SiTeSe (P21/c) by r2SCAN+rVV10 -> formation energy -0.29 eV/atom
CoNi6Ga (P-6m2) by GGA-PBEsol -> shear modulus 94 GPa, Young's modulus 246 GPa